First-principles data

formula, symmetry, case, theory, remark, result
LaCuSi2, "Cmcm, orthorhombic", -, r2SCAN meta-GGA, -, free-carrier plasma energy without interband screening 3.46 eV; lowest of the three principal unscreened plasma energies 2.37 eV; lowest plasmon energy 14.74 eV; LSPR quality factor −ε′/ε″ (λ = 633 nm) 0.08; fraction of incident sunlight absorbed by an opaque specimen 42 %; visible transmittance T_vis at a film thickness of 10 nm 24 %
Hf3Ru2Pt, "P4/mmm, tetragonal", -, r2SCAN meta-GGA, -, bulk elastic modulus 201 GPa
Sr2Pt3Zn4Ga, "P-4m2, tetragonal", -, r2SCAN meta-GGA, -, zz component of the Sr electric-field-gradient tensor in its principal axis system 2.82 ×10²¹ V/m²; strontium electric field gradient (EFG) asymmetry parameter 0.43; modulus of the strontium nuclear quadrupole coupling e²Qq/h 20.8 MHz; highest zero-field quadrupole resonance frequency of the Sr nuclei 3.42 MHz; zz component of the Ga electric-field-gradient tensor in its principal axis system -2.01 ×10²¹ V/m²; gallium electric field gradient (EFG) asymmetry parameter 0.00
AlBNP, "Pmm2, orthorhombic", -1% biaxial strain in the (010) plane, r2SCAN meta-GGA, without LO-TO splitting, highest phonon wavenumber at q = 0 (without LO–TO splitting) 809 cm-1